Calculated properties

La6CS5 (space group C2/m); DFT (r2SCAN); hull distance: 0.0 meV atom⁻¹; cohesion energy: 5.92 eV atom⁻¹; N(EF): 0.42 per eV per atom; unenhanced Sommerfeld coefficient γ: 11.8 mJ/(mol K²); calculated density: 5.58 g/cm^3